Calculated properties

compound; symmetry; system; measured; method; remark; result
InTe; C2/m; -; InTe (tetragonal, I4/mcm): electron mass = 0.09 m_e; r2SCAN+rVV10; -; me* 0.17 m_e
tetragonal NbNi9Ge2; #123; -; -; r²SCAN; -; "electric field gradient Vzz at Nb 2.82 ×10²¹ V/m²; asymmetry parameter η of the Nb EFG tensor 0.00; magnitude of the Nb quadrupole coupling constant 21.9 MHz; highest NQR transition frequency for Nb 3.64 MHz; electric field gradient Vzz at Ge 0.70 ×10²¹ V/m²; asymmetry parameter η of the Ge EFG tensor 0.00"
orthorhombic Y2Te; #62; -; -; r2SCAN+rVV10; -; first-neighbor distance r(Y–Te) 3.11 angstrom
orthorhombic SrCaMgSbP; #36; temp. 300 K; -; r2SCAN+rVV10; -; "phonon frequency below which 50% of the heat is carried 44 cm-1; phonon frequency below which 90% of the heat is carried 114 cm-1"
ZrS3; P21/m; -; -; r2SCAN + spin-orbit coupling; -; Seebeck coefficient S of the undoped material at 900 K -259 uV/K
triclinic CuGaCOCl4; #2; -; -; r2SCAN+rVV10; -; "electron effective mass mn* (density of states) 3.4 m_e; electron effective density of states (Nc) at 300 K 1.6e+20 cm⁻³; energy of the next conduction band above the lowest one 0.02 eV; hole eff. mass 19 m_e; hole DOS effective mass 15 m_e; valence band effective density of states Nv at 300 K 1.5e+21 cm⁻³"
triclinic C17H14BrFO2S; #2; -; -; r2SCAN+rVV10; -; volume per atom 10.0 Å³ per atom
YCu2Ga3; P6/mmm; -; -; r²SCAN; -; "first-neighbor distance r(Cu–Ga) 2.52 angstrom; first-neighbor distance r(Y–Cu) 3.04 angstrom"
monoclinic ordered In0.25Ga0.75Sb; #6; -; -; MACE-MPA-0+D3(BJ) (machine-learned potential); -; E_form -0.09 eV atom⁻¹
rhombohedral Hf8C5N3; #166; -; -; r²SCAN; -; "CIELAB lightness L* 55; CIELAB a* 8; b* -6; chroma in the CIE L*a*b* colour space 10"
orthorhombic ordered Mg0.5Zn0.5Se; #31; Al at the Zn position (Al_Zn), under the most favorable growth conditions for the defect; -; r2SCAN+rVV10 with HSE06 band edges; -; "formation energy at the VBM for charge state +1 -1.83 eV; formation energy at the VBM for charge state 0 1.11 eV; formation energy at the VBM for charge state -1 4.50 eV"
trigonal Cr2PdTe6; #162; +1% strain applied along the [11-20] axis; -; rev-vdW-DF2; -; "unit-cell edge length a 6.723 angstrom; lattice parameter c 5.770 angstrom; crystallographic density Dx 7.124 g/cm3; mean nearest-neighbour (NN) spacing 2.686 angstrom; shortest Cr nearest-neighbour distance 2.679 angstrom; maximum first-shell bond length around chromium 2.684 angstrom"
monoclinic LaBiZnFeO6; #7; -; -; r2SCAN+U; -; "me* along b 1.7 m_e; effective electron mass along a* 2.7 m_e; electron effective mass along [001] 3.9 m_e"
tetragonal CsSbClF3; #121; (101) surface, outermost layer half a layer of F, subsurface half a layer of F and F; -; r²SCAN; -; γ_surf 0.16 J/m^2
tetragonal SrCaYBiO6; #118; -; -; r²SCAN; -; "energy above the convex hull 70 meV atom⁻¹; cohesive energy of the solid 5.33 eV atom⁻¹; crystallographic density Dx 5.96 g/cm3; energy of formation including the spin-orbit interaction -2.549 eV atom⁻¹"
rhombohedral CaPd(CO3)2; #148; temp. 600 K; -; r²SCAN; -; "50% quantile of the κL-weighted phonon frequency distribution for a 100 nm grain size 71 cm-1; 90% quantile of the κL-weighted phonon frequency distribution for a 100 nm grain size 188 cm-1"
monoclinic NaTlBeF4; #11; -; -; r2SCAN+rVV10; -; "hole DOS effective mass 4.2 m_e; valence band effective density of states Nv at 300 K 2.1e+20 cm⁻³; energy separation between the two highest valence bands 0.00 eV"
triclinic C12H8Cl2CoN4S2; #2; -; -; r2SCAN+rVV10; -; "valence band effective density of states Nv at 300 K 3.2e+20 cm⁻³; separation of the two highest valence bands in the VBM spin channel 0.30 eV; energy separation between the spin-up and spin-down valence-band maxima 0.33 eV"
tetragonal Ta12Cu3Ni; #139; -; -; HSE12s; -; average DOS within approximately ±0.4 eV of the Fermi level 0.722 states/eV per atom
interface between silver and osmium; -; -; -; r²SCAN; -; "interfacial energy 1.76 J/m^2; W_sep 2.37 J/m^2"
Sr2Mg4Ag3Zn; P-4m2; -; -; r²SCAN; -; worst-axis resistivity scaling figure of merit ρ0 × λ 21.1 ×10⁻¹⁶ Ω m²
CaAg2GeS4; I222; +0.75% uniaxial strain along [100]; -; AM05; -; "energy relative to the unstrained structure 0.196 meV atom⁻¹; applied uniaxial stress (σ > 0 for tension) 0.372 GPa"
rhombohedral ZnSc2GeO6; #146; -; -; r²SCAN; -; maximum polar-mode LO frequency ωLO 725 cm-1
tetragonal Ta9VO25; #82; O vacancy defect (Va_O), 8g site at (0.18, 0.78, 0.01), under growth conditions most favorable to the defect; -; r2SCAN with HSE06 band edges; further charges may be stable; formation energy for EF in the middle of the band gap -0.27 eV
CsKCd2P2; C2/m; -; -; rSCAN; -; calculated VBM–CBM gap 0.50 eV
monoclinic NaTa(AsO4)2; #12; -; -; r²SCAN; -; energy separation between the two highest valence bands 0.54 eV
monoclinic LiTlFe2Cl8; #12; -; -; r2SCAN+U+rVV10; -; "electron effective mass at 5° from the a axis 33 m_e; me* along b 41 m_e"
orthorhombic BiCoO3; #62; neutral O vacancy defect (Vac_O) (2-fold site), 40-site supercell; -; GGA-PBEsol; doubtful; M_tot per cell 5.543 Bohr magnetons
PtSe2; R-3m; electrons; -; HSE06 + spin-orbit coupling; -; "maximum PF/τ at 300 K 30 ×10¹⁰ W/(m K² s); maximum PF/τ at 600 K 88 ×10¹⁰ W/(m K² s); maximum PF/τ at 900 K 140 ×10¹⁰ W/(m K² s)"
delta-TaON; -; -; -; r2SCAN + spin-orbit coupling; -; intrinsic Seebeck coefficient at 900 K with DOS scattering -716 uV/K
trigonal CaMg2BiAs; #156; temp. 600 K; -; r2SCAN+rVV10; -; "phonon frequency below which 50% of the heat is carried 41 cm-1; phonon frequency below which 90% of the heat is carried 117 cm-1"
WFeP; P21/m; -; -; r²SCAN; -; net spin magnetic moment including spin–orbit interaction 0.06 μB per formula unit